Computed values

[OFR2] Sr2CaAl [P4/mmm]: mean atomic volume = 38.6 Å³ per atom
[DFT-r2SCAN] BaPtSn2Si [I4mm]: mean atomic volume = 24.4 Å³ per atom
[DFT-HSE06] TaSi2CGe2 [Imm2]: mean atomic volume = 17.7 Å³ per atom
[r²SCAN+D3(BJ)+SOC] AgAuGa2Se4 [P2/m]: mean atomic volume = 28.8 Å³ per atom
[r²SCAN+rVV10] Cs2CdGeS4 [Fddd]: mean atomic volume = 31.8 Å³ per atom
[SevenNet-0 (machine-learned potential)] MoCo2 [Fd-3m]: mean atomic volume = 12.2 Å³ per atom
[DFT (LDA)] InGa3Al3Sb7 [R3m]: mean atomic volume = 28.9 Å³ per atom
[DFT-r2SCAN] InGa3N4 [R3m]: mean atomic volume = 12.4 Å³ per atom